Simulation summary

r2SCAN+rVV10 gives sodium indium iodide (NaInI2) (R3m) a m_e* of 0.85 mₑ.